Rb2GeCl2F4 (space group I4/mmm) was studied in HSE06, where its unit-cell volume (18 atoms) equals 394.2 Å³. BrCs4I3 (space group Pmm2, #25) was studied in HSE06, where its unit cell volume equals 566.5 Å³, its number of formula units Z equals 1 and its volume per atom equals 70.81 Å³. Within PET-MAD-S 1.6 (machine-learned potential), Al2Si2Sr (space group P-3m1, #164) is found to have a volume of the unit cell (5 atoms) of 113.7 Å³. Within PBEsol, LuFeSi (space group P-62m) is found to have a cell volume V (Z = 3) of 142.5 Å³ and a volume per atom of 15.83 Å³.